CuGaPCl (R3m) by SevenNet-l3i5+D3(BJ) (machine-learned potential) -> unit cell volume (hexagonal axes, 12 atoms) 235.5 Å³
BiScSe$_3$ (P2$_1$/m, No. 11) by DFT-HSE06 -> unit-cell volume (Z = 2) 286.7 Å³
Ru$_3$Ti (Pm-3m, No. 221) by PBEsol+SOC -> volume of the unit cell (Z = 1) 55.11 Å³, volume per atom 13.78 Å³
ZnNbSc$_2$ (P4/mmm, No. 123) by MACE-MPA-0 (machine-learned potential) -> conventional cell volume 79.45 Å³, number of atoms in the cell 4
ZnSc$_3$C (Pm-3m, No. 221) by DFT-HSE06 -> conventional cell volume 91.28 Å³, number of formula units Z 1
Cu$_2$Cs$_3$I$_5$ (Pnma, No. 62) by r²SCAN+rVV10 -> volume of the conventional unit cell 1659 Å³, number of atoms in the cell 40
ScCu$_2$S$_3$ (C2/m, No. 12) by DFT-r2SCAN -> unit cell volume (24 atoms) 444.5 Å³
Ta2Te3Se (P3m1) by DFT (LDA) -> cell volume V 142.3 Å³, number of atoms in the cell 6
SrAuO2 (R-3m) by DFT (LDA) -> cell volume V (hexagonal axes, 12 atoms) 224.4 Å³
orthorhombic NiYO$_3$ perovskite by DFT-r2SCAN -> volume of the conventional unit cell 210.2 Å³, number of atoms in the cell 20, volume per atom 10.51 Å³
MoTiSi$_2$ (Pmc2$_1$, No. 26) by DFT-r2SCAN -> volume of the unit cell 114.6 Å³, number of formula units Z 2, volume per atom 14.32 Å³
HfGeO$_4$ (I4$_1$/a, No. 88) by DFT-r2SCAN -> unit cell volume 247.7 Å³, number of formula units Z 4
CaSr$_4$Ba (P4/mmm, No. 123) by DFT-r2SCAN -> unit cell volume (6 atoms) 331.3 Å³
GaSc$_3$O (Pm-3m, No. 221) by DFT-r2SCAN -> unit cell volume (5 atoms) 81.55 Å³
cinnabar-type HgTe by DFT-r2SCAN -> cell volume (6 atoms) 196.6 Å³
CaAuSb (F-43m, No. 216) by DFT-HSE06 -> conventional cell volume 310.3 Å³, number of formula units Z 4, volume per atom 25.86 Å³